DFT results

| Compound | Symmetry | Theory | Result | experiment |
|---|---|---|---|---|
| trigonal LuRb2S4Sc | P-3m1, no. 164 | r2SCAN+rVV10 | frequency of the highest phonon mode 361 cm-1; maximum ωLO(Γ) 361 cm-1; mean phonon frequency 175 cm-1; equivalent Debye temperature for the first phonon frequency moment 336 K; widest gap in the phonon density of states 0 cm-1; zero-point energy correction 32.5 meV per atom | - |
| Li3AmSb2 | P-3m1 | r²SCAN | frequency of the highest phonon mode 383 cm-1; mean phonon frequency 189 cm-1; equivalent Debye temperature for the first phonon frequency moment 363 K; widest gap in the phonon density of states 73 cm-1; zero-point energy correction 35.2 meV per atom; cv at 298 K 0.270 kJ/(kg K) | - |
| tetragonal As2Ni4Sc | P4_2/mnm, no. 136 | r²SCAN | frequency of the highest phonon mode 312 cm-1; mean phonon frequency 188 cm-1; equivalent Debye temperature for the first phonon frequency moment 360 K; widest gap in the phonon density of states 0 cm-1; zero-point energy correction 34.9 meV per atom; cv at 298 K 0.377 kJ/(kg K) | - |
| monoclinic Li4O5Se | C2/c, no. 15 | r²SCAN | frequency of the highest phonon mode 830 cm-1; maximum ωLO(Γ) 830 cm-1; mean phonon frequency 429 cm-1; equivalent Debye temperature for the first phonon frequency moment 823 K; widest gap in the phonon density of states 15 cm-1; zero-point energy correction 79.8 meV per atom | - |
| monoclinic Se4SnTe | C2/m, no. 12 | r2SCAN+rVV10 | frequency of the highest phonon mode 248 cm-1; maximum ωLO(Γ) 248 cm-1; mean phonon frequency 124 cm-1; equivalent Debye temperature for the first phonon frequency moment 239 K; widest gap in the phonon density of states 0 cm-1; zero-point energy correction 23.1 meV per atom | - |
| rocksalt columbium carbide | Fm-3m, no. 225 | r²SCAN | frequency of the highest phonon mode 649 cm-1; mean phonon frequency 376 cm-1; equivalent Debye temperature for the first phonon frequency moment 720 K; widest gap in the phonon density of states 276 cm-1; zero-point energy correction 69.8 meV per atom; cv at 298 K 0.354 kJ/(kg K) | Debye temperature = 761 K (NaCl type, calorimetric) |
| rhombohedral MnO13Te6 | R-3, no. 148 | r2SCAN+U | frequency of the highest phonon mode 795 cm-1; maximum ωLO(Γ) 791 cm-1; mean phonon frequency 322 cm-1; equivalent Debye temperature for the first phonon frequency moment 618 K; widest gap in the phonon density of states 51 cm-1; zero-point energy correction 59.9 meV per atom | - |
| BaCa3Ge2 | Pmc21 | r²SCAN | frequency of the highest phonon mode 220 cm-1; maximum ωLO(Γ) 219 cm-1; mean phonon frequency 126 cm-1; equivalent Debye temperature for the first phonon frequency moment 241 K; widest gap in the phonon density of states 0 cm-1; zero-point energy correction 23.3 meV per atom | - |
| tetragonal MnO6PtSn | P4_2nm, no. 102 | r2SCAN+U | frequency of the highest phonon mode 790 cm-1; mean phonon frequency 409 cm-1; equivalent Debye temperature for the first phonon frequency moment 784 K; widest gap in the phonon density of states 113 cm-1; zero-point energy correction 76.0 meV per atom; cv at 298 K 0.345 kJ/(kg K) | - |
| monoclinic Ag2S5Sr2Zr | C2/m, no. 12 | r²SCAN | frequency of the highest phonon mode 350 cm-1; maximum ωLO(Γ) 345 cm-1; mean phonon frequency 159 cm-1; equivalent Debye temperature for the first phonon frequency moment 306 K; widest gap in the phonon density of states 0 cm-1; zero-point energy correction 29.6 meV per atom | - |
| tetragonal AsCuGa2S2 | I-4m2, no. 119 | r²SCAN | frequency of the highest phonon mode 349 cm-1; mean phonon frequency 200 cm-1; equivalent Debye temperature for the first phonon frequency moment 383 K; widest gap in the phonon density of states 0 cm-1; zero-point energy correction 37.1 meV per atom; cv at 298 K 0.399 kJ/(kg K) | - |
| orthorhombic O7Sn2Zn3 | Cmc2_1, no. 36 | r²SCAN | frequency of the highest phonon mode 710 cm-1; maximum ωLO(Γ) 710 cm-1; mean phonon frequency 340 cm-1; equivalent Debye temperature for the first phonon frequency moment 652 K; widest gap in the phonon density of states 0 cm-1; zero-point energy correction 63.2 meV per atom | - |
| tetragonal Hf2O6Ti | P4_2/mnm, no. 136 | r²SCAN | frequency of the highest phonon mode 806 cm-1; mean phonon frequency 358 cm-1; equivalent Debye temperature for the first phonon frequency moment 687 K; widest gap in the phonon density of states 34 cm-1; zero-point energy correction 66.6 meV per atom; cv at 298 K 0.343 kJ/(kg K) | - |
| monoclinic Cu2Se3SiTeZn | Cm, no. 8 | r²SCAN | frequency of the highest phonon mode 401 cm-1; maximum ωLO(Γ) 401 cm-1; mean phonon frequency 165 cm-1; equivalent Debye temperature for the first phonon frequency moment 316 K; widest gap in the phonon density of states 146 cm-1; zero-point energy correction 30.6 meV per atom | - |
| Ti2Ni2InSb | I-42d | r²SCAN | frequency of the highest phonon mode 286 cm-1; maximum ωLO(Γ) 286 cm-1; mean phonon frequency 194 cm-1; equivalent Debye temperature for the first phonon frequency moment 373 K; widest gap in the phonon density of states 29 cm-1; zero-point energy correction 36.1 meV per atom | - |
| tetragonal In3SeTe2 | I4/mmm, no. 139 | r2SCAN+rVV10 | frequency of the highest phonon mode 136 cm-1; mean phonon frequency 85 cm-1; equivalent Debye temperature for the first phonon frequency moment 164 K; widest gap in the phonon density of states 0 cm-1; zero-point energy correction 15.9 meV per atom; cv at 298 K 0.217 kJ/(kg K) | - |
| monoclinic CaMoO5Si | C2/c, no. 15 | r2SCAN+U | frequency of the highest phonon mode 1005 cm-1; maximum ωLO(Γ) 994 cm-1; mean phonon frequency 417 cm-1; equivalent Debye temperature for the first phonon frequency moment 800 K; widest gap in the phonon density of states 113 cm-1; zero-point energy correction 77.6 meV per atom | - |
| rhombohedral N2V3 | R-3c, no. 167 | r²SCAN | frequency of the highest phonon mode 656 cm-1; mean phonon frequency 392 cm-1; equivalent Debye temperature for the first phonon frequency moment 753 K; widest gap in the phonon density of states 161 cm-1; zero-point energy correction 73.0 meV per atom; cv at 298 K 0.507 kJ/(kg K) | - |
| tetragonal MnPRb | P4/nmm, no. 129 | r2SCAN+rVV10 | frequency of the highest phonon mode 320 cm-1; maximum ωLO(Γ) 320 cm-1; mean phonon frequency 165 cm-1; equivalent Debye temperature for the first phonon frequency moment 316 K; widest gap in the phonon density of states 60 cm-1; zero-point energy correction 30.6 meV per atom | - |
| CaTi3O7 | Pnma | r²SCAN | frequency of the highest phonon mode 1041 cm-1; maximum ωLO(Γ) 1041 cm-1; mean phonon frequency 394 cm-1; equivalent Debye temperature for the first phonon frequency moment 755 K; widest gap in the phonon density of states 151 cm-1; zero-point energy correction 73.2 meV per atom | - |
| tetragonal niobium oxide tribromide (NbOBr3) | P-42_1m, no. 113 | r2SCAN+rVV10 | frequency of the highest phonon mode 913 cm-1; maximum ωLO(Γ) 820 cm-1; mean phonon frequency 195 cm-1; equivalent Debye temperature for the first phonon frequency moment 375 K; widest gap in the phonon density of states 274 cm-1; zero-point energy correction 36.3 meV per atom | - |
| TaON | C2/m | r²SCAN | frequency of the highest phonon mode 1039 cm-1; maximum ωLO(Γ) 1039 cm-1; mean phonon frequency 384 cm-1; equivalent Debye temperature for the first phonon frequency moment 736 K; widest gap in the phonon density of states 0 cm-1; zero-point energy correction 71.4 meV per atom | - |
| 1111-type AsCaFFe | - | r²SCAN | frequency of the highest phonon mode 426 cm-1; maximum ωLO(Γ) 421 cm-1; mean phonon frequency 203 cm-1; equivalent Debye temperature for the first phonon frequency moment 389 K; widest gap in the phonon density of states 0 cm-1; zero-point energy correction 37.7 meV per atom | - |
| tetragonal Cl6Cs2CuMn | P4/nmm, no. 129 | r2SCAN+U+rVV10 | frequency of the highest phonon mode 319 cm-1; maximum ωLO(Γ) 319 cm-1; mean phonon frequency 133 cm-1; equivalent Debye temperature for the first phonon frequency moment 255 K; widest gap in the phonon density of states 21 cm-1; zero-point energy correction 24.7 meV per atom | - |